First-principles data

Calculations on hexagonal H₂CdO₂ (-1.6% (0001) biaxial strain) with PBE+D3(BJ) (remark: doubtful) yield a shortest H–neighbor distance in the first coordination shell of 0.983 angstrom and a maximum first-shell bond length around hydrogen of 0.983 angstrom.
With GW (G0W0 from PBE), we obtain for hexagonal La2O3 (P-3m1) a calculated smallest direct gap of 5.504 eV. When La2O3 (C-form, Ia-3) is measured, the optical gap is 5.6 eV (film, onset of strong absorption, UV absorption edge).
With VASP (PBEsol with hybrid band edges), we obtain for a crystal of BP grown at anion share 1 and a temperature of 1100 °C, with beryllium doping of 10^19.05 per cm³ a log₁₀ of the valence-band hole concentration in cm⁻³ of 18.82, a log₁₀ of the charge carried by compensating defects in e per cm³ of 17.06 and a supersaturation Δμ of 0.404 eV.
With DD-r2SCANH with spin-orbit coupling, we obtain for La2PCl3 (Pn-3m) a calculated band gap of 2.2 eV.
With r2SCAN+rVV10, we obtain for LaTcN₃ (Pm-3m) a formation energy per atom of -0.8 eV/atom.
With r2SCAN+D4, we obtain for Te₂SO₇ (Pmn2₁) (remark: without LO-TO splitting) a highest optical phonon frequency at Γ of 1181 cm^-1.
With PBEsol, we obtain for La₂O₂Se (P-3m1) (+0.75% [0001] uniaxial strain) a wavenumber of the lowest-lying optical phonon at the Brillouin zone centre (negative if imaginary) of 103.5 cm^-1, an orientation-averaged phonon thermal conductivity at 300 K of 10.19 W/m-K, a lattice thermal conductivity κ_⊥ (normal to c) at 300 K of 10.94 W/m-K, a c-axis phonon thermal conductivity κ_ph at T = 300 K of 8.689 W/m-K and a κ_l,avg (300 K, no isotope scattering) of 10.41 W/m-K.
With r2SCAN+U, we obtain for Fe₄Cr₂O₉ (Cc) a net magnetization of 0.0 Bohr magnetons per atom.
With r2SCAN+D3(BJ), we obtain for a 2D form of LiOH (P4/nmm) (1 ML) a cleaving energy of 0.4 J m-2.
Calculations on Y3ZrTe4 (Pm-3m) with r2SCAN yield a formation energy per atom of -1.3 eV/atom.
With LDA, we obtain for Na₃YF₆ (R3) a ρ_calc of 3.34 g/cc.
Calculations on Cs₂ZrSe₃ (Cmcm) with PBE yield a ρ_calc of 4.24 g/cc and an E_coh of 3.99 eV/atom.
Calculations on NaLi₃TiSe₄ (P-43m) with r2SCAN+rVV10 yield a ρ_calc of 2.95 g/cc, a formation energy with respect to competing phases of 38 meV per atom and an E_coh of 3.75 eV/atom.
Calculations on Ca₃Mn₄Sc₂O₁₁ (Cm) (element: Mn) with PBEsol+U+V yield an average U value from linear response theory of 6.37 eV, an average metal–ligand intersite Hubbard V from linear response of 0.77 eV and a d-orbital contribution to the valence band maximum from PBEsol+U+V of 31 %.
Calculations on NiFeO(AsO₄) (C2/c) with r2SCAN+U yield a largest atomic magnetic moment of 3.98 Bohr magnetons, a saturation magnetisation μ_0M_s of 0.00 T and an energy by which FM order is favored over the best competing order of -58 meV per magnetic atom.
With PBEsol, we obtain for cubic SiP₂ a bulk modulus B_0 of 120 GPa. In experiments on SiP2 (phase not stated), the bulk modulus is 128.4 GPa (298 K).